Simulation summary

compound, space group, method, number of electrons outside the atoms per formula unit
Sr5MnN5, C2/m, DFT-r2SCAN, 0.33
HfZr2Pd, P4/mmm, DFT-r2SCAN, 0.17